DFT results

Ca4Cu8SiGeAs6 [I-42m] | r2SCAN | cell volume 690.2 Å³ | number of formula units Z 2 | volume per atom 17.25 Å³
LaPdGa2Si [Imm2] | r2SCAN | cell volume 189.9 Å³ | number of atoms in the cell 10